Computed values

formula, symmetry, system, method, excited-electron lifetime at 2 eV from one-shot GW [fs], "electron λ_inel (2 eV, G₀W₀) [nm]", inelastic lifetime τ of 2 eV holes in the G0W0 approximation [fs], G0W0 hole inelastic mean free path at 2 eV [nm], "electron λ_inel (5 eV, G₀W₀) [nm]"
MnP-type palladium monogermanide, Pnma, start: r²SCAN, G0W0 from r2SCAN, 10.7, 8.8, 14.1, 6.2, 1.5